Computed values

Compound	Space group	Functional	Result
Ni4Sb	I4/m	PBEsol+DMFT at 600 K with a fixed double counting	magnetic ions' share of the states at the poorer edge of the gap by DMFT, taken as 0 if there is no gap or a wide band sets it 0.00 %
Cs2ZnCl2F3	Cmmm	DFT-PBEsol	volume 22.1 Å³ per atom
PdRuHf2Sb2	I-42d	DFT (r2SCAN)	bulk over shear modulus 2.24; longitudinal sound speed 4.66 km/s; transverse sound speed 2.47 km/s; mean sound speed 2.76 km/s; Debye temperature 299 K; minimum lattice thermal conductivity 0.71 W/(m K)
ScCsTe2	R-3m	r²SCAN+rVV10	energy above hull 0.0 meV/atom; cohesive energy 3.98 eV/atom; density 5.07 g/cm³; formation energy with spin-orbit coupling -1.476 eV/atom